Computed values

| Crystal | Symmetry | Method | Remark | Result | experiment |
|---|---|---|---|---|---|
| Co2Cu2Ag3Al | P4mm | PBEsol+DMFT | - | electronic heat capacity coefficient γ 87.76 mJ/(mol K²) | - |
| hexagonal close-packed rhenium | - | PBEsol+SOC | - | superconducting gap 0.25 meV; gap spread 38 %; London penetration depth 38 nm; coherence length 330 nm; Sommerfeld coefficient with phonon enhancement 2.3 mJ/(K² mol of formula units); states of both spins at Fermi level 0.65 per eV per atom | Sommerfeld coefficient = 2.35 mJ/(mol K²) (hcp) |
| Co5NiPt6 | Immm | r2SCAN | - | energy above hull 3 meV/atom; cohesive energy 5.33 eV/atom; states at Fermi level 0.74 per eV per atom; unenhanced Sommerfeld coefficient 21.0 mJ/(mol K²); density 15.79 g/cm³; formation energy with spin-orbit coupling -0.125 eV/atom | - |
| Pt3Cu2 | R-3m | r2SCAN | - | energy above hull 19 meV/atom; cohesive energy 5.11 eV/atom; states at Fermi level 0.79 per eV per atom; unenhanced Sommerfeld coefficient 9.30 mJ/(mol K²); density 16.94 g/cm³; formation energy with spin-orbit coupling -0.142 eV/atom | - |
| Sc14ZrNb | Amm2 | r2SCAN | - | energy above hull 79 meV/atom; cohesive energy 4.20 eV/atom; states at Fermi level 0.87 per eV per atom; unenhanced Sommerfeld coefficient 32.6 mJ/(mol K²); density 3.49 g/cm³ | - |
| YCoB4 | I4/mmm | r2SCAN | - | energy above hull 0.0 meV/atom; states at Fermi level 0.22 per eV per atom; unenhanced Sommerfeld coefficient 3.12 mJ/(mol K²); density 5.32 g/cm³ | - |
| HfZrTiVS8 | P2/m | PBEsol+DMFT | - | electronic heat capacity coefficient γ 32.16 mJ/(mol K²) | - |
| Nb3WO6 | R3 | PBEsol+DMFT | - | electronic heat capacity coefficient γ 19.37 mJ/(mol K²) | - |
| Cs3Au3Ga | C2/m | r2SCAN | - | energy above hull 40 meV/atom; cohesive energy 2.48 eV/atom; states at Fermi level 0.38 per eV per atom; unenhanced Sommerfeld coefficient 6.30 mJ/(mol K²); density 6.85 g/cm³; formation energy with spin-orbit coupling -0.300 eV/atom | - |
| ScMg4Zr | Pmmm | r2SCAN | - | energy above hull 80 meV/atom; cohesive energy 2.72 eV/atom; states at Fermi level 0.87 per eV per atom; unenhanced Sommerfeld coefficient 12.36 mJ/(mol K²); density 2.84 g/cm³ | - |
| GeIrTe | P21/c | r2SCAN | - | vibrational entropy (50 K) 7.8 J/(mol K); vibrational entropy (100 K) 30.6 J/(mol K); vibrational entropy (200 K) 70.8 J/(mol K); vibrational entropy (298 K) 98.1 J/(mol K); vibrational entropy (600 K) 148.8 J/(mol K); vibrational entropy (1000 K) 186.6 J/(mol K) | - |
| Ca2La4Bi3N2 | I4/mmm | r2SCAN+rVV10 | - | energy above hull 87 meV/atom; cohesive energy 4.78 eV/atom; states at Fermi level 0.29 per eV per atom; unenhanced Sommerfeld coefficient 7.5 mJ/(mol K²); density 6.68 g/cm³; formation energy with spin-orbit coupling -1.263 eV/atom | - |
| TbGa3 | P63/mmc | r2SCAN | - | isochoric heat capacity (50 K) 38.0 J/(mol K); isochoric heat capacity (100 K) 74.0 J/(mol K); isochoric heat capacity (200 K) 92.0 J/(mol K); isochoric heat capacity (298 K) 96.4 J/(mol K); isochoric heat capacity (600 K) 98.8 J/(mol K); isochoric heat capacity (1000 K) 99.6 J/(mol K) | - |
| CoHf2O5 | Cmc21 | PET-OMat, harmonic, on a structure that the potential relaxed and DFT didn't | - | ratio of the lowest phonon gap's upper edge to its lower (1 if there is no gap) by a learned potential 1; zero-point energy by a learned potential 63.6 meV per atom; vibrational entropy at 298 K by a learned potential 162.4 J/(mol K) | - |
| Ti3V2C3N2 | I4/mmm | PBEsol+DMFT | - | electronic heat capacity coefficient γ 12.78 mJ/(mol K²) | - |
| Ta2TiSi3C6 | P3m1 | PBEsol+DMFT | - | electronic heat capacity coefficient γ 14.89 mJ/(mol K²) | - |
| Sr2Ag2BiAs | P-6m2 | r2SCAN+rVV10 | - | energy above hull 36 meV/atom; cohesive energy 3.42 eV/atom; states at Fermi level 0.017 per eV per atom; unenhanced Sommerfeld coefficient 0.24 mJ/(mol K²); density 6.90 g/cm³; formation energy with spin-orbit coupling -0.772 eV/atom | - |
| Nb4SiSb2 | I4/mcm | r2SCAN | - | energy above hull 0.0 meV/atom; cohesive energy 5.60 eV/atom; states at Fermi level 0.60 per eV per atom; unenhanced Sommerfeld coefficient 9.87 mJ/(mol K²); density 7.95 g/cm³; formation energy with spin-orbit coupling -0.529 eV/atom | - |
| Ce2CoNi2 | C2/m | r2SCAN | - | energy above hull 63 meV/atom; cohesive energy 4.64 eV/atom; states at Fermi level 0.82 per eV per atom; unenhanced Sommerfeld coefficient 9.65 mJ/(mol K²); density 8.80 g/cm³ | - |
| Fe4NiPd3 | C2/m | r2SCAN | - | energy above hull 80 meV/atom; cohesive energy 4.49 eV/atom; states at Fermi level 0.67 per eV per atom; unenhanced Sommerfeld coefficient 12.56 mJ/(mol K²); density 9.51 g/cm³ | - |
| Sn3As2Se6 | P-3 | r2SCAN+rVV10 | - | energy above hull 128 meV/atom; cohesive energy 3.21 eV/atom; states at Fermi level 0.015 per eV per atom; unenhanced Sommerfeld coefficient 0.3 mJ/(mol K²); density 5.32 g/cm³; formation energy with spin-orbit coupling -0.228 eV/atom | - |
| Pt8Pd2ZnHg | I4/mmm | PBEsol+DMFT | - | electronic heat capacity coefficient γ 43.64 mJ/(mol K²) | - |
| Pd8InTe2 | C2/m | r2SCAN | - | energy above hull 10 meV/atom; cohesive energy 3.98 eV/atom; states at Fermi level 0.37 per eV per atom; unenhanced Sommerfeld coefficient 9.7 mJ/(mol K²); density 10.75 g/cm³; formation energy with spin-orbit coupling -0.362 eV/atom | - |
| HfZrMnCo | F-43m | r2SCAN | - | energy above hull 129 meV/atom; cohesive energy 5.14 eV/atom; states at Fermi level 0.39 per eV per atom; unenhanced Sommerfeld coefficient 3.68 mJ/(mol K²); density 10.05 g/cm³; formation energy with spin-orbit coupling -0.148 eV/atom | - |
| TaRuCoZn | F-43m | PBEsol+DMFT | - | electronic heat capacity coefficient γ 1.388 mJ/(mol K²) | - |
| Ag2Au8Al | C2/m | r2SCAN | - | energy above hull 22 meV/atom; cohesive energy 3.45 eV/atom; states at Fermi level 0.27 per eV per atom; unenhanced Sommerfeld coefficient 6.9 mJ/(mol K²); density 15.95 g/cm³; formation energy with spin-orbit coupling -0.114 eV/atom | - |
| YScAg2 | Fm-3m | r2SCAN | - | energy above hull 18 meV/atom; cohesive energy 3.75 eV/atom; states at Fermi level 0.67 per eV per atom; unenhanced Sommerfeld coefficient 6.32 mJ/(mol K²); density 6.62 g/cm³ | - |
| Y4GaSe3 | Pm-3m | r2SCAN | - | energy above hull 4 meV/atom; cohesive energy 5.12 eV/atom; states at Fermi level 0.27 per eV per atom; unenhanced Sommerfeld coefficient 5.12 mJ/(mol K²); density 5.64 g/cm³ | - |
| Au2GaBi | R-3m | r2SCAN | - | energy above hull 58 meV/atom; cohesive energy 3.05 eV/atom; states at Fermi level 0.40 per eV per atom; unenhanced Sommerfeld coefficient 3.72 mJ/(mol K²); density 12.85 g/cm³; formation energy with spin-orbit coupling -0.046 eV/atom | - |
| NiCuZn2Se4 | I-42m | PBEsol+DMFT | - | electronic heat capacity coefficient γ 18.440 mJ/(mol K²) | - |
| Cr4Pt15Cu | P4/mmm | r2SCAN | - | energy above hull 2 meV/atom; cohesive energy 5.45 eV/atom; states at Fermi level 1.19 per eV per atom; unenhanced Sommerfeld coefficient 56.0 mJ/(mol K²); density 17.96 g/cm³; formation energy with spin-orbit coupling -0.281 eV/atom | - |
| a-W56B10N34 (at.%) | - | r2SCAN | a learned potential made the glass | states at Fermi level 0.38 per eV per atom; bare Sommerfeld coefficient 1.06 ×10⁻⁴ k_B/K per atom | - |